{"compound": "Ac2NOCl", "space_group": "P3m1, #156", "method": "PBEsol", "volume of the unit cell (Z = 1) [Å³]": 113.0}
{"compound": "Sn4GeC3", "space_group": "P-43m, #215", "method": "PBE", "conventional cell volume [Å³]": 155.3, "number of formula units Z": 1}
{"compound": "Sr2HfGeO6", "space_group": "Fm-3m", "method": "r2SCAN", "volume of the unit cell [Å³]": 492.7, "number of formula units Z": 4}
{"compound": "SeO2", "space_group": "Cc", "method": "HSE06+D3", "unit-cell volume [Å³]": 404.1, "number of formula units Z": 8, "volume per atom [Å³]": 16.84}
{"compound": "Ti2CN", "space_group": "R-3m", "method": "PBE", "conventional cell volume (hexagonal axes) [Å³]": 118.4, "number of atoms in the cell": 12}
{"compound": "TaHf2Mo3Al2", "space_group": "C2, #5", "method": "r²SCAN+D3(BJ)-ATM", "volume of the unit cell [Å³]": 271.2, "number of formula units Z": 2}
{"compound": "Ba2HfZr2O8", "space_group": "C2/m, #12", "method": "OFR2", "cell volume V [Å³]": 421.3, "number of atoms in the cell": 26}
{"compound": "ZrTiCu2", "space_group": "Fm-3m", "method": "r2SCAN", "cell volume (16 atoms) [Å³]": 255.4}